Computed values

Crystal & Symmetry & Functional & Result \\
\hline
cubic HfSi (hafnium monosilicide) & Fm$\bar{3}$m, #225 & DFT-PBEsol & conventional cell volume 149.6 Å³; number of atoms in the cell 8 \\
filled skutterudite SrRu$_{4}$Sb$_{12}$ & - & DFT-r2SCAN & conventional cell volume (34 atoms) 818.7 Å³ \\